DFT results

* a-Si–O (33.3 at.% Si and 66.7 at.% O), S_O, mean over sites, Fermi level at the valence band's top, against orthorhombic S8 and O2 molecules: DFT-r2SCAN (remark: the same calculation in HSE06 failed its lab check; a learned potential made the glass) formation energy (charge +2) 3.52 eV, formation energy (charge +1) 3.32 eV, formation energy (charge 0) 3.91 eV, formation energy (charge -1) 10.38 eV